Simulation summary

DFT-r2SCAN predicts that monoclinic Sc6BiP2Te3 in C2/m has a calculated band gap in the presence of spin-orbit coupling of 0.00 eV.